First-principles data

PBE run on hexagonal intermetallic TmCuSn [No. 186] (remark: 4f moments left out) finished: magnetic moment = 0.00 μB/atom